Simulation summary

We ran HSEsol on NaKS (space group Fddd, #70) and found that its volume of the unit cell (48 atoms) is 1331 Å³.
When ReFrF₆ (space group R3̄m, #166) is calculated with DFT (r2SCAN), the volume of the unit cell (hexagonal axes, 24 atoms) is 474.0 Å³ and the volume per atom is 19.75 Å³.
We ran vdW-DF3-opt2 on Re₂PdO₈ (space group Aea2, #41) and found that its volume of the unit cell (44 atoms) is 680.2 Å³ and its volume per atom is 15.46 Å³.
We ran DFT (PBE) on GaIn₂PAs₂ (space group Imm2, #44) and found that its volume of the unit cell (Z = 2) is 317.6 Å³.
We ran DFT (r2SCAN) on Sm4Mg3Co2 (space group P2/m) and found that its volume of the unit cell (Z = 1) is 226.3 Å³.
When Al₅NiRh₂Ru₂ (space group P4mm, #99) is calculated with DFT (r2SCAN), the volume of the unit cell (10 atoms) is 129.5 Å³.
When CrCl₂·2H₂O (space group C2/m, #12) is calculated with r2SCAN+U+rVV10, the volume of the unit cell is 224.3 Å³, the number of atoms in the cell is 18 and the volume per atom is 12.46 Å³.
When ScY₅P₆ (space group C2/m, #12) is calculated with DFT (r2SCAN), the volume of the unit cell (Z = 2) is 534.5 Å³ and the volume per atom is 22.27 Å³.
We ran PET-OMat-S (machine-learned potential) on lithium niobate-type FeTiO₃ and found that its volume of the unit cell (hexagonal axes) is 326.1 Å³, its number of atoms in the cell is 30 and its volume per atom is 10.87 Å³.
When InSb₄Te₇ (space group P3̄m1, #164) is calculated with r2SCAN+rVV10, the volume of the unit cell (Z = 1) is 386.2 Å³.
We ran DFT (PBEsol) on monoclinic LiYO2 (space group P21/c) and found that its volume of the unit cell is 204.0 Å³ and its number of formula units Z is 4.
When SnCu₂Ni (space group P6̄m2, #187) is calculated with DFT (LDA), the volume of the unit cell is 59.82 Å³ and the number of formula units Z is 1.